Computed values

## IrSrSiN (P4/nmm)
r²SCAN results
energy above hull: 0.0 meV/atom
cohesive energy: 5.76 eV/atom
states at Fermi level: 0.10 per eV per atom
unenhanced Sommerfeld coefficient: 0.92 mJ/(mol K²)
density: 7.89 g/cm³
formation energy with spin-orbit coupling: -1.154 eV/atom

## Ca2Mn2C2N (C2/m)
r²SCAN results
energy above hull: 68 meV/atom
cohesive energy: 4.78 eV/atom
states at Fermi level: 0.14 per eV per atom
unenhanced Sommerfeld coefficient: 2.31 mJ/(mol K²)
density: 4.00 g/cm³

## Co2La6N (C2/m)
r2SCAN+rVV10 results
energy above hull: 95 meV/atom
cohesive energy: 4.76 eV/atom
states at Fermi level: 0.72 per eV per atom
unenhanced Sommerfeld coefficient: 15.30 mJ/(mol K²)
density: 6.18 g/cm³

## Pd2NiLa3 (P2_1/m)
r²SCAN results
energy above hull: 18 meV/atom
cohesive energy: 4.74 eV/atom
states at Fermi level: 0.75 per eV per atom
unenhanced Sommerfeld coefficient: 10.56 mJ/(mol K²)
density: 7.72 g/cm³